Computed values

Formula; Space group; Functional; Energy relative to the P312 ordering [meV per atom]
CsSnBiBr₆ (cesium tin bismuth bromide); P3̄1m; HSE; 66.99